{"formula": "cesium strontium bromide", "sg": "No. 127", "xc": "r²SCAN", "unit cell volume [Å³]": 412.8, "number of formula units Z": 2}
{"formula": "AlB3P4", "sg": "No. 215", "xc": "r²SCAN", "unit cell volume (8 atoms) [Å³]": 110.9}
{"formula": "Sc2CuGa3", "sg": "No. 25", "xc": "r²SCAN", "unit cell volume (Z = 1) [Å³]": 102.0}
{"formula": "Ni9O10", "sg": "No. 83", "xc": "r²SCAN+U", "unit cell volume (Z = 1) [Å³]": 178.6}
{"formula": "Mg4IrCu", "sg": "No. 97", "xc": "rev-vdW-DF2", "unit cell volume (12 atoms) [Å³]": 217.3, "volume per atom [Å³]": 18.11}
{"formula": "MnFe8Pt3", "sg": "P2/m", "xc": "HSE06", "remark": "not the ground state; doubtful", "unit cell volume (12 atoms) [Å³]": 167.2}
{"formula": "cadmium gallium selenide", "sg": "No. 5", "xc": "PBEsol", "unit cell volume (14 atoms) [Å³]": 353.9}
{"formula": "ordered InSe0.5S0.5", "sg": "No. 160", "xc": "PBE+D3(BJ)", "unit cell volume (hexagonal axes, 12 atoms) [Å³]": 333.1}
{"formula": "V4Nb5", "sg": "I4/mmm", "xc": "r²SCAN", "unit cell volume (Z = 2) [Å³]": 287.3}
{"formula": "NbRh", "sg": "P21/m", "xc": "PBEsol", "unit cell volume [Å³]": 61.93, "number of atoms in the cell": 4}
{"formula": "Cd2GeTe4", "sg": "I-4", "xc": "r²SCANh", "unit cell volume (Z = 2) [Å³]": 471.0}
{"formula": "KIn(CN)4", "sg": "No. 88", "xc": "r²SCAN", "unit cell volume (Z = 4) [Å³]": 801.2}